Calculated properties

[DFT-r2SCAN] Ba2SrPoO6 (R-3): cell volume V (hexagonal axes) = 506.4 Å³, number of formula units Z = 3
[DFT-PBEsol] ScSiGeTaO8 (I-4m2): cell volume V (24 atoms) = 259.3 Å³
[DFT-PBEsol] KRbBi2S4 (C2): unit-cell volume (16 atoms) = 488.0 Å³, volume per atom = 30.50 Å³
[DFT-r2SCAN] NiRh4Ga3 (R-3m): cell volume V (hexagonal axes) = 317.8 Å³, number of atoms in the cell = 24
[r2SCAN+rVV10] Sb2AsP (R3m): volume of the conventional unit cell (hexagonal axes, Z = 3) = 299.2 Å³
[optB88-vdW] B2 WMo (Pm-3m): conventional cell volume (2 atoms) = 32.08 Å³, volume per atom = 16.04 Å³
[DFT-r2SCAN] Ba6Bi3N2 (I4/mmm): volume of the unit cell (Z = 2) = 830.5 Å³, volume per atom = 37.75 Å³
[DFT-r2SCAN] Mg2V2O7 (P-1): unit cell volume = 265.3 Å³, number of atoms in the cell = 22, volume per atom = 12.06 Å³